First-principles data

At the r2SCAN with HSE06 band edges level, an oxygen atom occupying a nitrogen lattice site in BaSi7N10 in Pc, no. 7 (on the 2a site, fractional coordinates 0.22, 0.16, 0.34) shows a transition level above valence band (+1/-1) of 4.26 eV and a transition level below conduction band (+1/-1) of 1.01 eV. According to r2SCAN with HSE06 band edges, a fluorine atom occupying a selenium lattice site in copper zinc tin selenide in I-42m, no. 121 (remark: further charges may be stable) has a transition level above valence band (+1/-1) of 0.54 eV and a transition level below conduction band (+1/-1) of 0.07 eV. According to r2SCAN+rVV10 with HSE06 band edges, a nitrogen atom occupying a sulfur lattice site in magnesium mercury sulfide MgHg2S3 in Imm2, no. 44 (2b site (0, 0.5, 0.27)) (remark: further charges may be stable) has a transition level above valence band (+3/+2) of 0.33 eV, a transition level below conduction band (+3/+2) of 1.20 eV, a transition level above valence band (+2/-1) of 0.45 eV and a transition level below conduction band (+2/-1) of 1.09 eV. At the r2SCAN with HSE06 band edges level, a silicon atom occupying a gallium lattice site in Ga2GeSe in I-42d, no. 122 shows a transition level above valence band (+1/0) of 1.19 eV and a transition level below conduction band (+1/0) of 0.00 eV. At the HSE06 level, a silicon-site vacancy in InSiTe3 in C2/m, no. 12 (remark: further charges may be stable) shows a transition level above valence band (+2/0) of 0.68 eV, a transition level below conduction band (+2/0) of 0.42 eV, a transition level above valence band (0/-2) of 1.04 eV and a transition level below conduction band (0/-2) of 0.06 eV. According to HSE06, a tin-on-strontium antisite in strontium tin sulfide Sr2SnS4 in Ama2, no. 40 (4b site (0.25, 0.19, 0.46)) (remark: further charges may be stable) has a transition level above valence band (+2/0) of 0.91 eV and a transition level below conduction band (+2/0) of 2.70 eV. At the r2SCAN+rVV10 with HSE06 band edges level, interstitial Hf in 1T-HfS2 in P-3m1 (remark: further charges may be stable) shows a transition level above valence band (+4/+3) of 1.73 eV and a transition level below conduction band (+4/+3) of 0.13 eV. According to HSE06, a fluorine atom occupying a sulfur lattice site in kesterite-type CZGS has a transition level above valence band (+1/-1) of 1.04 eV and a transition level below conduction band (+1/-1) of 0.87 eV.